DFT results

Task: estimate the r2SCAN + spin-orbit coupling result for PtMgO₃ (space group R3c, No. 161) (remark: The undoped crystal's own electrons and holes change the coefficient by 10 μV/K or more up to 10¹⁸ per cm³ at 900 K, and the second set's often at heavier doping and lower temperature too. Those values hang on the gap, and on giving electrons and holes the same relaxation time. r2SCAN usually makes a gap too narrow. HSE06 gives these bands a gap of 2.71 eV).
Answer: ni at 900 K 1.1e+17 cm⁻³

Task: estimate the HSE06 + spin-orbit coupling result for ZrGeTe (space group P4/nmm, No. 129).
Answer: ni at room temperature 7.5e+20 cm⁻³, ni at 600 K 7.8e+20 cm⁻³ and ni at 900 K 8.3e+20 cm⁻³